{"formula": "Si6GeSn5", "sg": "Cm, monoclinic", "case": "neutral Si_Sn center (site 4 of 5), 36 atoms per supercell, pure elements as reference", "xc": "rev-vdW-DF2", "energy of formation [eV]": -0.15}
{"formula": "ZrRuSi", "sg": "Cc, monoclinic", "case": "neutral V_Si center (next to 3 Ru and 6 Zr), 36 atoms per supercell, pure elements as reference", "xc": "DFT-PBEsol", "energy of formation [eV]": 4.01}
{"formula": "YZr2Pt9", "sg": "P4/mmm", "case": "neutral Pt vacancy (site 1 of 4), 24-atom cell, from the pure elements", "xc": "DFT-HSE06", "remark": "doubtful: it includes the strain energy of another functional's geometry", "energy of formation [eV]": 2.18}
{"formula": "Nb5MoSn2", "sg": "P-4m2", "case": "neutral C interstitial, 32-atom cell, from the pure elements", "xc": "MACE-MPA-0 (machine-learned potential)", "energy of formation [eV]": 1.07}
{"formula": "Sc2MoO6", "sg": "P42/mnm, tetragonal", "case": "neutral Sc_Mo center, 36 atoms per supercell, pure elements as reference", "xc": "DFT-HSE06", "remark": "doubtful: it includes the strain energy of another functional's geometry", "energy of formation [eV]": 3.58}
{"formula": "Hf2Se3Te", "sg": "P2/m", "case": "neutral O interstitial, 24-atom cell, from the pure elements", "xc": "rVV10", "energy of formation [eV]": -2.38}
{"formula": "Ba5Pd2Bi", "sg": "Fmmm, orthorhombic", "case": "neutral Bi_Pd center, 32 atoms per supercell, pure elements as reference", "xc": "BLYP", "remark": "doubtful: it includes the strain energy of another functional's geometry", "energy of formation [eV]": -0.40}
{"formula": "La4SiAs2Se", "sg": "P2/m, monoclinic", "case": "neutral V_Se center, Se-rich", "xc": "r²SCAN+rVV10", "energy of formation [eV]": 5.25}